DFT results

Formula; Space group; Method; Result
tetragonal SrC2; I4/mmm; BEEF-vdW; "unit cell volume 117.8 Å³; number of formula units Z 2"
orthorhombic Al2Ga3P3Sb2; Imm2, #44; SevenNet-0 (machine-learned potential); unit cell volume (20 atoms) 476.0 Å³
orthorhombic CaCu2NSi2; Fmmm, #69; OFR2; "unit cell volume 349.3 Å³; number of atoms in the cell 24"
KBa2HfTe5; Cmcm; r²SCAN+rVV10; unit cell volume (36 atoms) 1222 Å³
rhombohedral Hg4SSe2Te; R3m, #160; PET-OMat-S (machine-learned potential); "unit cell volume (hexagonal axes) 751.8 Å³; number of atoms in the cell 24"
tetragonal KSrBi intermetallic; P4/nmm, #129; DFT-LDA; "unit cell volume (Z = 2) 252.9 Å³; volume per atom 42.14 Å³"
orthorhombic ruthenium cadmium arsenide RuCd7As16; I222, #23; r²SCAN+rVV10; "unit cell volume 1164 Å³; number of formula units Z 2"
hexagonal BiK4Na2Sb; P-6m2, #187; DFT (PBEsol); "unit cell volume (Z = 1) 300.3 Å³; volume per atom 37.54 Å³"
monoclinic Mo16O87TeV16; Cm, #8; r²SCAN+rVV10; unit cell volume (240 atoms) 3343 Å³
InGaN2; P-4m2; DFT (PBEsol); "unit cell volume 53.12 Å³; number of formula units Z 1; volume per atom 13.28 Å³"
tetragonal titanium manganese antimonide TiMnSb; P4/nmm, #129; DFT (r2SCAN); unit cell volume (6 atoms) 110.8 Å³
Lu3Cr2Si3; Cmcm; DFT (PBE); "unit cell volume (32 atoms) 591.0 Å³; volume per atom 18.47 Å³"
triclinic praseodymium magnesium manganese oxide Pr4MgMn3O12; P-1, #2; DFT (r2SCAN); "unit cell volume 234.4 Å³; number of atoms in the cell 20; volume per atom 11.72 Å³"
monoclinic Be2Br5ClCs2; Cm, #8; DFT (PBEsol); "unit cell volume 647.0 Å³; number of formula units Z 2"
tetragonal Sc5InAl4 intermetallic; P4/mmm, #123; DFT (r2SCAN); "unit cell volume 197.8 Å³; number of formula units Z 1; volume per atom 19.78 Å³"
tetragonal Ti2RhCu intermetallic; P4/mmm, #123; DFT (PBEsol); "unit cell volume 56.89 Å³; number of formula units Z 1"